Simulation summary

Compound & Space group & Case & Functional & Calculated energy gap [eV] \\
\hline
In$_4$Ga$_2$Te$_3$Se$_3$ & #156 & at 2 GPa & HSE06+D3 & 0.96 \\
Fr$_2$PtH$_2$ & #139 & - & HSE & 2.04 \\
NaAg$_2$AuS$_2$ & #12 & - & HSE12 & 2.80 \\
Pt2CoNi2Al3 & R3m & - & vdW-DF-cx & 0.00 \\
Na$_3$Ni$_2$PdO$_6$ & #12 & - & HSE & 0.29 \\
Ba$_2$GaAsP & #59 & - & HSE & 0.00 \\
FrNaCl$_2$ & #129 & - & HSE & 5.95 \\
Pt6ZnGa5 & P-62m & - & GGA-PBEsol & 0.00 \\